Calculated properties

calcite-type zinc carbonate (ZnCO3); PET-OMAD-S (machine-learned potential); lowest optical phonon at the zone centre (negative if imaginary) 141.7 cm⁻¹; mean linear thermal expansion coefficient at 300 K 9.637 10⁻⁶/K; mean Grüneisen parameter at 300 K 1.261; heat capacity at constant pressure at 300 K 79.95 J/(mol K); entropy at 298.15 K 81.55 J/(mol K) [observed: linear thermal expansion coefficient 23.51 10⁻⁶/K (calcite type, along c, 298 K), heat capacity 79.7 J/(mol K) (298 K), standard entropy 82.4 J/(mol K) (smithsonite, 298 K)]
Cr₂Li₇O₆F₃ (No. 2); harmonic phonons (r²SCAN+U, with PBEsol+U's Born charges); vibrational entropy at 298 K by r2SCAN+U 277 J/(mol K); lowest phonon among the waves that double the cell (negative if imaginary) by r2SCAN+U 74 cm⁻¹; ratio of the lowest phonon gap's upper edge to its lower (1 if there is no gap) by r2SCAN+U 1; highest phonon at Γ without the LO shift by r2SCAN+U 692 cm⁻¹; most imaginary phonon (negative, or 0 if there is none) by r2SCAN+U 0 cm⁻¹; lowest optical phonon at Γ (negative if imaginary) by r2SCAN+U 146 cm⁻¹
c-boron nitride (BN); LDA; mean linear thermal expansion coefficient at 300 K 1.523 10⁻⁶/K; mean Grüneisen parameter at 300 K 0.813; heat capacity at constant pressure at 300 K 15.736 J/(mol K); entropy at 298.15 K 6.360 J/(mol K) [observed: linear thermal expansion coefficient 4.8 10⁻⁶/K (cubic, below 500 C), heat capacity 16.03 J/(mol K) (c-BN (zincblende), 300 K); BN (phase not stated): standard entropy 3.536 cal/(mol K) (298 K)]
Nb₄TaSb₂Te₂ (No. 8); PBEsol, quasi-harmonic to first order, at constant pressure, with the electrons' part, if any; heat capacity at constant pressure at 300 K by PBEsol 218.7 J/(mol K)
AlB2-type zirconium diboride (ZrB2); PBEsol; entropy at 298.15 K 35.16 J/(mol K) [observed: standard entropy 35.9 J/(mol K) (298 K)]
Al₆AuDy₂Si₄ (No. 166); PBEsol, quasi-harmonic to first order, at constant pressure, with the electrons' part, if any; heat capacity at constant pressure at 300 K by PBEsol 295 J/(mol K)
CaMgO₂ (No. 166); PBEsol; entropy at 298.15 K 69.52 J/(mol K)
Sr₂H₂BrCl (No. 99); PBEsol; mean linear thermal expansion coefficient at 300 K 21.41 10⁻⁶/K; mean Grüneisen parameter at 300 K 1.606; heat capacity at constant pressure at 300 K 114.72 J/(mol K); entropy at 298.15 K 167.88 J/(mol K)